| Compound | Symmetry | Functional | Net moment per formula unit [μB] |
|---|---|---|---|
| Zr₄BeB₇ | P6̄m2, No. 187 | r²SCAN | 0.00 |